DFT results

PBEsol+DMFT gives CoRhPt4 [Cmmm] (1 + 1 superlattice) an electronic heat capacity coefficient γ of 74.46 mJ/(mol K²).

r2SCAN gives HfRh6SiP3 [P-6] an energy above hull of 53 meV/atom, a cohesive energy of 5.81 eV/atom, a states at Fermi level of 0.30 per eV per atom, an unenhanced Sommerfeld coefficient of 7.7 mJ/(mol K²), a density of 9.82 g/cm³ and a formation energy with spin-orbit coupling of -0.917 eV/atom.

r2SCAN+rVV10 gives amorphous Al70Hf18Si12 oxynitride with 50% N (remark: a learned potential made the glass) a vibrational entropy at 300 K of 1.66 k_B per atom and a zero-point energy of 89.9 meV/atom.

PBEsol+DMFT predicts that the (100) surface of NbNiAs [Pnma] (6.2 Å film) has an electronic heat capacity coefficient γ of 6.780 mJ/(mol K²).

r2SCAN predicts that HfZrCo2 [Fm-3m] has an energy above hull of 3 meV/atom, a cohesive energy of 5.74 eV/atom, a states at Fermi level of 0.46 per eV per atom, an unenhanced Sommerfeld coefficient of 4.32 mJ/(mol K²), a density of 9.92 g/cm³ and a formation energy with spin-orbit coupling of -0.368 eV/atom.

PBEsol+DMFT predicts that a (1 1 0)-oriented surface of Pt4Pd4Zn intermetallic [I4/mmm] (slab thickness = 5.8 Å) has an electronic heat capacity coefficient γ of 21.285 mJ/(mol K²).

r2SCAN gives HfZrCo intermetallic [Fddd] an energy above hull of 112 meV/atom, a cohesive energy of 5.76 eV/atom, a states at Fermi level of 0.98 per eV per atom, an unenhanced Sommerfeld coefficient of 6.96 mJ/(mol K²), a density of 10.04 g/cm³ and a formation energy with spin-orbit coupling of -0.168 eV/atom.

r2SCAN predicts that CdCu2SiTeS3 [Cm] has a vibrational entropy (50 K) of 38.4 J/(mol K), a vibrational entropy (100 K) of 99.2 J/(mol K), a vibrational entropy (200 K) of 196.0 J/(mol K), a vibrational entropy (298 K) of 265.6 J/(mol K), a vibrational entropy (600 K) of 397.6 J/(mol K) and a vibrational entropy (1000 K) of 497.6 J/(mol K).

r2SCAN predicts that VW4Mo2 [P-1] has an energy above hull of 14 meV/atom, a cohesive energy of 6.88 eV/atom, a states at Fermi level of 0.40 per eV per atom, an unenhanced Sommerfeld coefficient of 6.65 mJ/(mol K²), a density of 15.01 g/cm³ and a formation energy with spin-orbit coupling of -0.046 eV/atom.

r2SCAN+U gives Ba2Mn(PO4)2 [P21/c] a vibrational entropy (50 K) of 34 J/(mol K), a vibrational entropy (100 K) of 98 J/(mol K), a vibrational entropy (200 K) of 205 J/(mol K), a vibrational entropy (298 K) of 289 J/(mol K), a vibrational entropy (600 K) of 472 J/(mol K) and a vibrational entropy (1000 K) of 624 J/(mol K).

r2SCAN gives Ag3Au6In intermetallic [P2_1/m] an energy above hull of 23 meV/atom, a cohesive energy of 3.24 eV/atom, a states at Fermi level of 0.27 per eV per atom, an unenhanced Sommerfeld coefficient of 6.3 mJ/(mol K²), a density of 15.06 g/cm³ and a formation energy with spin-orbit coupling of -0.086 eV/atom.

PBEsol gives MgLu3N [Pm-3m] a lowest optical phonon at the zone centre (negative if imaginary) of 87.73 cm⁻¹, a mean linear thermal expansion coefficient at 300 K of 8.938 10⁻⁶/K, a mean Grüneisen parameter at 300 K of 1.194, a heat capacity at constant pressure at 300 K of 119.05 J/(mol K) and an entropy at 298.15 K of 177.55 J/(mol K).

PBEsol+DMFT predicts that Mn3Ge (manganese germanide) [P6_3/mmc] (under an applied pressure of 12 GPa) has an electronic heat capacity coefficient γ of 57.48 mJ/(mol K²). When Mn3Ge (phase not stated) at ambient pressure is measured, the Sommerfeld coefficient is 22.48 mJ/(mol K²) (single crystal, fit over 2-15 K, low-temperature specific heat).

PBEsol+DMFT gives ZrCr2Al4 intermetallic [I4/mmm] an electronic heat capacity coefficient γ of 19.026 mJ/(mol K²).

r2SCAN gives LaY2AlN (lanthanum yttrium aluminum nitride) [P4/mmm] an energy above hull of 65 meV/atom, a cohesive energy of 5.06 eV/atom, a states at Fermi level of 0.41 per eV per atom, an unenhanced Sommerfeld coefficient of 4.85 mJ/(mol K²) and a density of 5.08 g/cm³.

r2SCAN predicts that Ba2Pt4AgGe3 (barium platinum silver germanide) [P-4m2] has an energy above hull of 71 meV/atom, a cohesive energy of 4.83 eV/atom, a states at Fermi level of 0.50 per eV per atom, an unenhanced Sommerfeld coefficient of 11.8 mJ/(mol K²), a density of 10.78 g/cm³ and a formation energy with spin-orbit coupling of -0.670 eV/atom.

r2SCAN predicts that WMo8 intermetallic [I4/mmm] has an energy above hull of 5 meV/atom, a cohesive energy of 5.89 eV/atom, a states at Fermi level of 0.56 per eV per atom, an unenhanced Sommerfeld coefficient of 11.88 mJ/(mol K²), a density of 11.2 g/cm³ and a formation energy with spin-orbit coupling of 0.006 eV/atom.

r2SCAN+rVV10 predicts that amorphous Ge15Te78Se7 (remark: a learned potential made the glass) has a vibrational entropy at 300 K of 5.89 k_B per atom and a zero-point energy of 19.0 meV/atom.

PET-MAD, harmonic, at constant volume, on a structure that the potential relaxed and DFT didn't predicts that CoInF7 (cobalt indium fluoride) [Pnma] has a harmonic heat capacity at 298 K by a learned potential of 180.0 J/(mol K).

a learned potential, harmonic, at constant volume, without any electrons' part, on a structure that the potential relaxed and DFT didn't predicts that Y2W2C3 (yttrium tungsten carbide) [C2/m] (element: C) has a harmonic heat capacity at 298 K by a learned potential of 135.1 J/(mol K).

r2SCAN predicts that Ca2BiI (calcium bismuth iodide) [R-3m] has an entropy at 298.15 K of 185.88 J/(mol K).

PBEsol+DMFT predicts that AuVS2 [R-3m] (at 15 GPa) has an electronic heat capacity coefficient γ of 4.964 mJ/(mol K²).

r2SCAN predicts that Nb4B3C2 [Cmcm] has an energy above hull of 0.0 meV/atom, a cohesive energy of 7.38 eV/atom, a states at Fermi level of 0.18 per eV per atom, an unenhanced Sommerfeld coefficient of 3.87 mJ/(mol K²) and a density of 7.42 g/cm³.

r2SCAN+rVV10 predicts that Rb3SnBiSb2 (rubidium tin bismuth antimonide) [Cm] has an energy above hull of 28 meV/atom, a cohesive energy of 2.47 eV/atom, a states at Fermi level of 0.03 per eV per atom, an unenhanced Sommerfeld coefficient of 0.49 mJ/(mol K²), a density of 4.76 g/cm³ and a formation energy with spin-orbit coupling of -0.456 eV/atom.